DFT results

At the r2SCAN+rVV10 level, lithium zinc tin sulfide (Li$_2$ZnSnS$_4$) in Pmn2$_1$ shows a magnetic moment per formula unit of 0.00 μB.
According to r2SCAN+rVV10, Y2Sc2ZrP3 in Pnma has a magnetic moment of 0.00 μB/formula unit.
At the r2SCAN level, silver hafnium oxide (AgHf$_7$O$_{16}$) in P1 (remark: the magnetic order is undecided) shows a net moment of 1.00 μB/formula unit.
According to r2SCAN+rVV10, thallium gallium fluoride (TlGaF$_6$) in R$\bar{3}$ has a total spin moment of 0.00 μB/formula unit.
At the PBEsol level, Mn2Ni3Zn in P4/mmm (remark: doubtful) shows a magnetic moment per formula unit of 8.64 μB.
According to r2SCAN, TiHfU$_2$Cs$_2$Te$_{10}$ in P2/m (remark: another spin order may be lower) has a net moment of 4.19 μB per formula unit.
According to r2SCAN, MoMn2Pd9 in P4/mmm has a total magnetic moment per formula unit of 0.00 μB.
According to r2SCAN+rVV10, potassium barium arsenide (KBa$_2$As) in Cmcm has a magnetic moment of 0.00 μB per formula unit.
At the TM level, chromium tin sulfide (Cr$_4$SnS$_8$) in F$\bar{4}$3m (remark: other calculations of this phase find no net moment) shows a net magnetic moment of 4.57 μB/formula unit.
At the r2SCAN level, iron zinc boride (Fe$_3$Zn$_3$B) in Pm shows a total magnetic moment per formula unit of 7.04 μB.
At the HSE06 level, Co$_2$In$_3$ intermetallic in P$\bar{3}$m1 (remark: another spin order may be lower) shows a net moment of 3.82 μB/formula unit.
According to r2SCAN, Zn$_2$CuAsO$_6$ in C2/c has a magnetic moment of 0.00 μB/formula unit.
According to r2SCAN, MgCa$_3$Li$_6$P$_2$N$_8$ in Pm has a net moment per formula unit of 0.00 μB.
At the r2SCAN level, Ca$_2$YIn$_2$ intermetallic in P4/mbm shows a total magnetic moment of 0.69 μB/formula unit.
According to vdW-DF3-opt2, BiOS in I4/mmm has a total spin moment of 0.00 μB/formula unit.
According to r2SCAN, GeSi$_7$C$_8$ in Pm has a magnetic moment of 0.00 μB per formula unit.
At the r2SCAN level, Fe₄UP₁₂ in Im-3, No. 204 shows a net magnetic moment per formula unit of 2.00 μB.
At the HSEsol level, vanadium oxide (VO$_2$) in Fm$\bar{3}$m (remark: another spin order may be lower) shows a net moment of 1.00 μB/formula unit.
According to r2SCAN, YRe2 in Fd-3m has a magnetic moment of 0.00 μB/formula unit.
According to r2SCAN, Co$_7$Ni$_8$Ga intermetallic in P4/mmm has a net magnetic moment of 17.81 μB/formula unit.
According to r2SCAN, Rh3CdInPb in P3m1 has a net moment per formula unit of 0.00 μB.
At the r2SCAN+U+rVV10 level, rhombohedral CrCl$_3$ (remark: the magnetic order is undecided) shows a magnetic moment of 3.0 μB/formula unit.
According to r2SCAN+rVV10, barium technetium bismuth oxide (Ba$_{39}$TcBi$_{16}$O$_{16}$) in Fmm2 has a total magnetic moment of 0.00 μB per formula unit.
According to r2SCAN, rubidium lithium molybdenum oxide (RbLiMoO$_4$) in R3c has a net magnetic moment of 0.00 μB/formula unit.